{"compound": "triclinic Hg₄Ti₆Ta₄O₂₅", "space_group": "P-1, triclinic", "method": "r²SCANh", "cell volume per atom [A^3/atom]": 12.6}
{"compound": "tetragonal K₂CdGeSe₄", "space_group": "I-4, tetragonal", "method": "HSE06", "cell volume per atom [A^3/atom]": 31.4}
{"compound": "orthorhombic BaSrAg₂BiSb", "space_group": "Imm2, orthorhombic", "method": "PBEsol", "cell volume per atom [A^3/atom]": 29.8}
{"compound": "monoclinic ZrPd₂PtSi₄", "space_group": "Pm, monoclinic", "method": "MACE-MPA-0 (machine-learned potential)", "cell volume per atom [A^3/atom]": 15.8}